First-principles data

## KCrO2 (R-3m)
r2SCAN+U results
unit cell volume (hexagonal axes): 144.0 Å³
number of formula units Z: 3

## RbLi(NO3)2 (P-421m)
r2SCAN meta-GGA results
cell volume V: 398.8 Å³
number of formula units Z: 2

## TaPt (Pmma)
PET-OMat-S (machine-learned potential) results
volume of the conventional unit cell: 197.3 Å³
number of atoms in the cell: 12

## TlPb6NiSbSi6O21 (R-3)
r2SCAN meta-GGA results
unit-cell volume (hexagonal axes): 3227 Å³
number of atoms in the cell: 216
volume per atom: 14.94 Å³

## AgNiFe9F30 (P-1)
r2SCAN+U results
unit cell volume: 558.8 Å³
number of formula units Z: 1

## TaOs4Ir3 (P-6m2)
r2SCAN meta-GGA results
unit cell volume (Z = 1): 115.7 Å³

## SrCaC2O6 (R-3)
BLYP results
unit cell volume (hexagonal axes): 421.4 Å³
number of formula units Z: 3

## CoRh4Al5 (P4/m)
MACE-MPA-0 (machine-learned potential) results
volume of the unit cell: 131.8 Å³
number of formula units Z: 1

## SrNiAl4 (Pmma)
r2SCAN meta-GGA results
volume of the conventional unit cell: 228.1 Å³
number of atoms in the cell: 12

## Dy6IrO12 (R-3)
r2SCAN+rVV10 results
cell volume V (hexagonal axes): 759.8 Å³
number of atoms in the cell: 57

## SrAlSbTe4 (P2/c)
r2SCAN meta-GGA results
unit-cell volume (14 atoms): 509.7 Å³
volume per atom: 36.41 Å³

## LiAlSe2 (I-42d)
MS-B86bl results
cell volume V (16 atoms): 383.3 Å³

## Ta2Li (P21/m)
HSE06 hybrid DFT results
unit-cell volume (Z = 2): 108.0 Å³

## Ga2NP (Amm2)
rVV10 results
unit cell volume: 460.8 Å³
number of formula units Z: 6

## V2Ni4Al3Ga3 (I4/mmm)
r2SCAN meta-GGA results
unit-cell volume: 300.0 Å³
number of atoms in the cell: 24
volume per atom: 12.50 Å³

## LiHg2InSe2S2 (P-4)
r2SCAN meta-GGA results
cell volume (16 atoms): 415.7 Å³

## GdCuMg14Se16 (Fmm2)
r2SCAN meta-GGA results
cell volume: 2676 Å³
number of atoms in the cell: 128

## InGaSb2 (P2/m)
DFT (PBEsol) results
unit-cell volume: 102.7 Å³
number of formula units Z: 1

## InAlGe2 (P4/mmm)
DFT (PBEsol) results
cell volume V: 79.94 Å³
number of formula units Z: 1

## SbInSe2Te (R3m)
SevenNet-l3i5+D3(BJ) (machine-learned potential) results
volume of the conventional unit cell (hexagonal axes, Z = 3): 400.2 Å³
volume per atom: 26.68 Å³

## Ag2InSn (P4/mmm)
DFT-LDA results
unit cell volume (4 atoms): 78.75 Å³

## Y2SiS (P4/mmm)
PET-OMAD-S (machine-learned potential) results
unit cell volume (4 atoms): 89.07 Å³

## Zr3Nb2Si3B (P63/mcm)
r2SCAN meta-GGA results
volume of the conventional unit cell (18 atoms): 293.2 Å³
volume per atom: 16.29 Å³

## CrIr (Pmma)
DFT (PBEsol) results
conventional cell volume: 50.64 Å³
number of atoms in the cell: 4

## ZrB3 (Pmma)
r2SCAN meta-GGA results
unit cell volume (Z = 16): 611.2 Å³

## In3GaTe4 (I-42m)
SevenNet-l3i5 (machine-learned potential) results
unit cell volume: 521.8 Å³
number of formula units Z: 2

## AlC (P63/mmc)
BLYP results
volume of the unit cell (4 atoms): 48.24 Å³

## Sc5Au3 (P4/mmm)
HSE06 hybrid DFT results
volume of the unit cell: 170.4 Å³
number of formula units Z: 1

## GaB2NP2 (P3m1)
SevenNet-0 (machine-learned potential) results
unit cell volume: 72.28 Å³
number of atoms in the cell: 6
volume per atom: 12.05 Å³

## Sb2O5 (C2/c)
r2SCAN meta-GGA results
cell volume (Z = 4): 322.8 Å³

## LaAl2Sb (P4/mmm)
MACE-MPA-0 (machine-learned potential) results
unit cell volume (Z = 1): 97.97 Å³
volume per atom: 24.49 Å³

## Na2LiSbO4 (P-6m2)
DFT (PBE) results
unit cell volume (8 atoms): 107.8 Å³